Within r2SCAN+U, Ca2AlVO5 (Cm) is found to have a first-neighbor distance r(Al–O) of 1.74 angstrom, a first-neighbor distance r(V–O) of 1.94 angstrom and a first-neighbor distance r(Ca–O) of 2.29 angstrom.
Within r2SCAN+rVV10 with HSE06 band edges, a pyrochlore Ca2Nb2O7(110)/cubic TiNiSn(110) junction is found to have a valence band step from TiNiSn to Ca2Nb2O7 of -1.99 eV and a conduction band step from TiNiSn to Ca2Nb2O7 of 0.34 eV.
Within r2SCAN + SOC, InP3 (R-3m) (remark: The undoped crystal's own electrons and holes change the coefficient by 10 μV/K or more up to 10²¹ per cm³ at 300 K, up to 10²¹ at 600 K and up to 10²¹ at 900 K, and the second set's often at heavier doping and lower temperature too. Those values hang on the overlap, and on giving electrons and holes the same relaxation time. r2SCAN can close a real gap. HSE06 gives these bands no gap) is found to have a thermoelectric power of the undoped crystal parallel to the a axis at 300 K of 13 μV K⁻¹, a thermoelectric power of the undoped crystal parallel to the a axis at 600 K of 23 μV K⁻¹, a thermoelectric power of the undoped crystal parallel to the a axis at 900 K of 27 μV K⁻¹, an intrinsic Seebeck coefficient along the c axis at 300 K of 14 μV K⁻¹, an intrinsic Seebeck coefficient along the c axis at 600 K of 23 μV K⁻¹ and an intrinsic Seebeck coefficient along the c axis at 900 K of 27 μV K⁻¹.
Within r²SCAN, Cr2V4S9 (C2/c) is found to have a local magnetic moment on Cr of 2.83 μB.
Li2NiW2O8 (P-1) was studied in r2SCAN+U, where its stiffness coefficient c44 equals 69.9 GPa, its stiffness coefficient c55 equals 71.3 GPa, its stiffness coefficient c66 equals 62.9 GPa, its stiffness coefficient c14 equals -4.8 GPa, its stiffness coefficient c15 equals 23.8 GPa and its stiffness coefficient c16 equals 7.8 GPa.
In2Al2N3Sb (Pmm2) was studied in AM05, where its N(E) within ~0.2 eV of E_F equals 0.189 states/eV per atom.
Within LDA, MgSbO2F (P21/m) (+2% uniaxial strain along [001], other dimensions held) is found to have a strain energy E_s of 1.999 meV per atom and a stress along the uniaxial loading direction (positive for tension) of 2.991 GPa.
K2Be2Si6O15 (Cmc21) was studied in r²SCAN (remark: signs depend on the cell's orientation), where its d32 (SHG) equals 0.12 pm/V, its d31 (SHG) equals -0.02 pm/V and its d33 (SHG) equals 0.01 pm/V.